{"formula": "Cu3Pt3Sc2", "sg": "Pmmm", "xc": "DFT (r2SCAN)", "formation energy relative to the convex hull [meV atom⁻¹]": 80, "atomization energy per atom [eV per atom]": 5.32, "electronic DOS g(EF) [per eV per atom]": 0.46, "γ_band [mJ/(mol K²)]": 8.64, "crystal density [g/cm3]": 12.08, "energy of formation including the spin-orbit interaction [eV per atom]": -0.711}
{"formula": "Bi3Se2Te2", "sg": "C2/m", "xc": "r2SCAN+rVV10", "formation energy relative to the convex hull [meV atom⁻¹]": 136, "atomization energy per atom [eV per atom]": 2.79, "electronic DOS g(EF) [per eV per atom]": 0.36, "γ_band [mJ/(mol K²)]": 6.02, "crystal density [g/cm3]": 7.19, "energy of formation including the spin-orbit interaction [eV per atom]": -0.155}
{"formula": "In3Pt3Sr", "sg": "Pmmn", "xc": "DFT (r2SCAN)", "formation energy relative to the convex hull [meV atom⁻¹]": 12, "atomization energy per atom [eV per atom]": 4.47, "electronic DOS g(EF) [per eV per atom]": 0.46, "γ_band [mJ/(mol K²)]": 7.56, "crystal density [g/cm3]": 11.12, "energy of formation including the spin-orbit interaction [eV per atom]": -0.717}
{"formula": "BCaSi", "sg": "P-6m2", "xc": "DFT (r2SCAN)", "formation energy relative to the convex hull [meV atom⁻¹]": 97, "atomization energy per atom [eV per atom]": 4.75, "electronic DOS g(EF) [per eV per atom]": 0.31, "γ_band [mJ/(mol K²)]": 2.19, "crystal density [g/cm3]": 2.75}
{"formula": "AuCoZr2", "sg": "Amm2", "xc": "DFT (r2SCAN)", "formation energy relative to the convex hull [meV atom⁻¹]": 66, "atomization energy per atom [eV per atom]": 5.27, "electronic DOS g(EF) [per eV per atom]": 0.40, "γ_band [mJ/(mol K²)]": 3.76, "crystal density [g/cm3]": 9.80, "energy of formation including the spin-orbit interaction [eV per atom]": -0.426}
{"formula": "C3Nb4Sb3Ti2", "sg": "C2/c", "xc": "DFT (r2SCAN)", "formation energy relative to the convex hull [meV atom⁻¹]": 30, "atomization energy per atom [eV per atom]": 6.06, "electronic DOS g(EF) [per eV per atom]": 0.32, "γ_band [mJ/(mol K²)]": 9.0, "crystal density [g/cm3]": 7.68, "energy of formation including the spin-orbit interaction [eV per atom]": -0.600}
{"formula": "CaLaY4", "sg": "C2/m", "xc": "DFT (r2SCAN)", "formation energy relative to the convex hull [meV atom⁻¹]": 48, "atomization energy per atom [eV per atom]": 3.70, "electronic DOS g(EF) [per eV per atom]": 0.94, "γ_band [mJ/(mol K²)]": 13.26, "crystal density [g/cm3]": 4.18}
{"formula": "AlC2SiTa4", "sg": "P-6m2", "xc": "DFT (r2SCAN)", "formation energy relative to the convex hull [meV atom⁻¹]": 65, "atomization energy per atom [eV per atom]": 7.48, "electronic DOS g(EF) [per eV per atom]": 0.28, "γ_band [mJ/(mol K²)]": 5.28, "crystal density [g/cm3]": 11.92, "energy of formation including the spin-orbit interaction [eV per atom]": -0.570}
{"formula": "SrAgAuAl2", "sg": "Imm2", "xc": "DFT (r2SCAN)", "formation energy relative to the convex hull [meV atom⁻¹]": 72, "atomization energy per atom [eV per atom]": 3.49, "electronic DOS g(EF) [per eV per atom]": 0.39, "γ_band [mJ/(mol K²)]": 4.55, "crystal density [g/cm3]": 6.71, "energy of formation including the spin-orbit interaction [eV per atom]": -0.445}
{"formula": "MnFeCo2Ga4", "sg": "C2/m", "xc": "DFT (r2SCAN)", "formation energy relative to the convex hull [meV atom⁻¹]": 92, "atomization energy per atom [eV per atom]": 3.71, "electronic DOS g(EF) [per eV per atom]": 0.30, "γ_band [mJ/(mol K²)]": 5.60, "crystal density [g/cm3]": 8.24}
{"formula": "CrPd5Cu2", "sg": "Pbam", "xc": "DFT (r2SCAN)", "formation energy relative to the convex hull [meV atom⁻¹]": 25, "atomization energy per atom [eV per atom]": 4.09, "electronic DOS g(EF) [per eV per atom]": 0.53, "γ_band [mJ/(mol K²)]": 9.92, "crystal density [g/cm3]": 10.54}
{"formula": "AlIrRuSc", "sg": "F-43m", "xc": "DFT (r2SCAN)", "formation energy relative to the convex hull [meV atom⁻¹]": 51, "atomization energy per atom [eV per atom]": 6.14, "electronic DOS g(EF) [per eV per atom]": 0.63, "γ_band [mJ/(mol K²)]": 5.92, "crystal density [g/cm3]": 10.21, "energy of formation including the spin-orbit interaction [eV per atom]": -0.870}